1. Rb2Pd3S4 (Fmmm): r²SCAN Rb 4p orbital occupancy per atom 6.0, occupied Rb 4p band center relative to the valence band maximum -11.21 eV, Pd 4d orbital occupancy per atom 8.9, occupied Pd 4d band center relative to the valence band maximum -2.56 eV, S 3p orbital occupancy per atom 4.7, occupied S 3p band center relative to the valence band maximum -2.97 eV
2. GeS2 (P4_2/nmc), F-for-S substitution (F_{S}), growth conditions most conducive to defect formation: r2SCAN+rVV10 with HSE06 band edges formation energy (charge +1, Fermi level at VBM) 0.19 eV, formation energy (charge 0, Fermi level at VBM) 1.09 eV, formation energy (charge -1, Fermi level at VBM) 2.45 eV